First-principles data

PET-MAD-S 1.6 (machine-learned potential) gives Sr4In2Zn6Sn3Ge5 (space group Fmm2) a unit cell volume (80 atoms) of 1848 Å³. r²SCAN predicts that Rb2PtAs2 (space group Cmcm) has a unit cell volume (20 atoms) of 661.4 Å³. r²SCAN predicts that nickel monosilicide (space group Pmmn) has a volume of the unit cell (4 atoms) of 45.23 Å³. r²SCAN predicts that diamond cubic Si (space group Fd-3m) has a unit cell volume (8 atoms) of 161.0 Å³ and a volume per atom of 20.13 Å³. PBE+D3(BJ) gives VPtS2Se2 (space group P2/m) a unit cell volume of 112.1 Å³, a number of atoms in the cell of 6 and a volume per atom of 18.68 Å³. PET-OMAD-S (machine-learned potential) predicts that Ir3Cu (space group P-6m2) has a unit cell volume (4 atoms) of 54.22 Å³. r2SCAN+rVV10 gives YIF8 (space group P-1) a conventional cell volume (80 atoms) of 1107 Å³. r²SCAN predicts that ZnCdSSe (space group Cm) has a cell volume of 383.9 Å³ and a number of atoms in the cell of 16.